## 4H-SiC (P63mc), Cl on C's site next to N on C's site
HSE06 results
remark: Cl_C–N_C(+4) may not be converged; shallow levels aren't counted
highest stable charge state q_max: 4 e

## AlAs (aluminum arsenide), nearest-neighbor C_As–Va_As pair
HSE06 results
remark: shallow levels aren't counted
highest stable charge state q_max: 2 e
lowest stable net charge: -2 e